We ran r2SCAN meta-GGA on tetragonal BeH2O2 [P4_12_12, No. 92] and found that its m_h (∥ ab) is 14 m_e and its hole effective mass along the c axis is 3.5 m_e.